Calculated properties

Formula	Symmetry	Method	Result
Ca2NiCuSn4	Amm2	r²SCAN	reflectance at 450 nm 48 %; reflectance at 550 nm 46 %; reflectance at 633 nm 46 %; reflectance at 650 nm 47 %
Ag3P2S8	P-3m1	r2SCAN+rVV10	NN P–S separation 1.97 Å; NN Ag–S separation 2.55 Å
SrNiPdSi	P-6m2	r²SCAN	heat of formation -0.59 eV per atom
Li2AlBr5	Pnnm	r2SCAN+rVV10	calculated bandgap energy 4.59 eV